First-principles data

Ge2Pb3Sn [Imm2, #44] by DFT-PBEsol => unit cell volume 403.6 Å³, number of formula units Z 2, volume per atom 33.63 Å³
GeS4Y5 [I4/m, #87] by DFT-r2SCAN => unit cell volume (Z = 2) 441.4 Å³
MgCd2ZnTe4 [Pmm2] by AM05 => unit cell volume 260.2 Å³, number of formula units Z 1
Ca7CuO16Zn8 [P2_1, #4] by r2SCANh => unit cell volume (64 atoms) 745.0 Å³
tetragonal scheelite BiVO4 [I41/a] by DFT-r2SCAN => unit cell volume (Z = 4) 304.8 Å³, volume per atom 12.70 Å³
AgPdY2 [P4/mmm, #123] by DFT (LDA) => unit cell volume 84.57 Å³, number of formula units Z 1, volume per atom 21.14 Å³
PtIn2 [Fm-3m] by DFT-PBEsol => unit cell volume (12 atoms) 258.9 Å³
TaNbW2 [P2/m] by SG4 => unit cell volume (4 atoms) 66.05 Å³
AgInTe3Zn [C222_1, #20] by DFT-r2SCAN => unit cell volume 771.4 Å³, number of formula units Z 4
Br4InNaTl2 [P2/m, #10] by r2SCAN+rVV10 => unit cell volume (8 atoms) 266.4 Å³, volume per atom 33.30 Å³
Co6NbTi [Fm-3m, #225] by DFT-r2SCAN => unit cell volume (Z = 4) 364.8 Å³
NbVFe2Sb2 [P-4m2] by DFT (LDA) => unit cell volume (6 atoms) 95.33 Å³
Cl4H2Zn3 [Fdd2, #43] by DFT-r2SCAN => unit cell volume 1763 Å³, number of formula units Z 8
MgScZr2 [P4mm] by DFT (LDA) => unit cell volume 87.22 Å³, number of atoms in the cell 4, volume per atom 21.81 Å³
hexagonal close-packed Nb by HISS => unit cell volume 36.75 Å³, number of atoms in the cell 2
YIrSb [P-62m] by DFT-r2SCAN => unit cell volume (Z = 3) 190.3 Å³, volume per atom 21.14 Å³